First-principles data

[PET-OMAD-S (machine-learned potential)] Ba4SSe3 (Cmmm): unit cell volume (16 atoms) = 551.2 Å³
[GGA-PBE] Ga5Sb4Bi (R3m, #160): unit cell volume (hexagonal axes, Z = 3) = 922.1 Å³, volume per atom = 30.74 Å³
[GGA-PBEsol] LaCuAl4Ge2 (R-3m, #166): unit cell volume (hexagonal axes) = 467.5 Å³, number of formula units Z = 3
[r²SCAN] Sc4MgCu4Zn (P4/m, #83): unit cell volume = 170.8 Å³, number of atoms in the cell = 10, volume per atom = 17.08 Å³
[GGA-PBEsol] GaNbO4 (P2/c, #13): unit cell volume (12 atoms) = 127.1 Å³
[r2SCAN+SOC] BaPdInAl2 (I4mm, #107): unit cell volume = 239.3 Å³, number of formula units Z = 2
[GGA-PBE] face-centered cubic Au: unit cell volume = 71.63 Å³, number of atoms in the cell = 4, volume per atom = 17.91 Å³
[r2SCAN+U] K2Mn2O3 (P2_1/c, #14): unit cell volume (Z = 2) = 223.2 Å³